DFT results

We ran HSE06 on a calcium–barium defect pair (Ca<sub>Hf</sub>–Ba<sub>Hf</sub>) in monoclinic hafnium oxide in P2<sub>1</sub>/c (remark: the host may rearrange around Ba_Hf–Ca_Hf(-2)) and found that its (2-/4-) defect level above the top of the valence band is 2.34 eV and its (2-/4-) defect level below the bottom of the conduction band is 3.34 eV.